Calculated properties

Q: What does HSE06 give for Sr<sub>2</sub>PI (P-3m1) (at the lattice parameters of Ba<sub>2</sub>PI)?
A: The calculated min. direct gap is 2.325 eV.

Task: estimate the HSE12s result for Ti<sub>2</sub>Ag (I4/mmm) (-1.5% [001] uniaxial strain, lateral dimensions fixed).
Answer: average DOS within approximately ±0.2 eV of the Fermi level 0.374 states/eV per atom, mean Fermi velocity ⟨v<sub>F</sub>⟩ 5.202 10⁵ m/s, strain energy per atom 1.782 meV atom⁻¹ and σ<sub>uniaxial</sub> (tensile > 0) -2.156 GPa

Q: What does r2SCAN+rVV10 with HSE06 band edges give for Cu on the Hg site in stannite Cu<sub>2</sub>HgSiTe<sub>4</sub> (I-42m)?
A: The acceptor level (-1/0) above E<sub>v</sub> is 0.02 eV and the acceptor level (-1/0) below E<sub>c</sub> is 0.82 eV.

Task: estimate the HSE06 result for Rb2Li2P2Se6 (C2/m).
Answer: calculated E<sub>g</sub>^dir 2.31 eV and calculated band gap with SOC 2.26 eV